DFT results

When the cubic C(110)/CdZnTe2(100) [zincblende (110)] heterointerface is calculated with r2SCAN+rVV10 with HSE06 band edges, the conduction band offset of the film with respect to the substrate is 3.39 eV. We ran r2SCAN+rVV10 with HSE06 band edges on the CdSnAs2(100)/Ga2Te5(121) heterointerface and found that its conduction band offset of the film with respect to the substrate is -0.76 eV.